Compound & Space group & Theory & Average volume of vanadium atoms by Bader partitioning [Å³] & Average volume of aluminum atoms by Bader partitioning [Å³] & Average volume of carbon atoms by Bader partitioning [Å³] \\
\hline
V₂AlC & R3m & r²SCAN & 10.3 & 16.5 & 10.3 \\